According to r²SCAN, Sr₆Si₅N₂ (space group Pmmn) has a Sr 4d contribution to N(E_F) in states per eV per Sr atom of 0.14, a Si 3p contribution to N(E_F) in states per eV per Si atom of 0.14 and a N 2p contribution to N(E_F) in states per eV per N atom of 0.048.